hexagonal K3SmGa3B12S12I (P6322); revPBE+D3; unit cell volume: 1296 Å³; number of formula units Z: 2
tetragonal BaNi2P2 (I4/mmm); r2SCAN; unit cell volume: 183.5 Å³; number of formula units Z: 2
hexagonal Rb5NaH6 (P-62m); optB88-vdW; unit cell volume (12 atoms): 268.3 Å³
orthorhombic HfPd (Cmcm); WC; unit cell volume: 144.9 Å³; number of atoms in the cell: 8; volume per atom: 18.11 Å³
monoclinic V3Se4 (C2/m); r²SCAN+rVV10; unit cell volume (14 atoms): 266.8 Å³
cubic LuGa3 (Pm-3m); r2SCAN; unit cell volume (Z = 1): 72.63 Å³
orthorhombic Ca3Ir2Zn2Si4 (Immm); r2SCAN; unit cell volume: 412.5 Å³; number of atoms in the cell: 22; volume per atom: 18.75 Å³
rhombohedral potassium hexafluoroplatinate(V) (R-3); r2SCAN; unit cell volume (hexagonal axes): 342.8 Å³; number of atoms in the cell: 24
monoclinic YbAl2O4 (P21); HSE06; unit cell volume: 367.6 Å³; number of atoms in the cell: 28
α-tricadmium diarsenide (I41/acd); HSE06+D3; unit cell volume (Z = 32): 3952 Å³; volume per atom: 24.70 Å³
orthorhombic lithium metatantalate (Cmcm); PBEsol; unit cell volume (20 atoms): 278.6 Å³; volume per atom: 13.93 Å³
CdGa4Bi4Te (R3m); MACE-MPA-0 (machine-learned potential); unit cell volume (hexagonal axes): 996.2 Å³; number of atoms in the cell: 30; volume per atom: 33.21 Å³
triclinic Al2B2PAs3 (P1); PBEsol (remark: doubtful: it relaxed to a cell whose proportions differ from the given one's by over 8%); unit cell volume: 138.9 Å³; number of atoms in the cell: 8; volume per atom: 17.36 Å³
tetragonal Ba24RuV7O40 (I-4m2); r²SCAN+U; unit cell volume: 2527 Å³; number of formula units Z: 2; volume per atom: 17.55 Å³
Ti4V2C3 (P31m); optB88-vdW; unit cell volume (9 atoms): 110.3 Å³
rocksalt lanthanum monoselenide; PET-OMat (a learned potential that was trained on PBE), at its own relaxed structure and not DFT's; unit cell volume (8 atoms): 227.4 Å³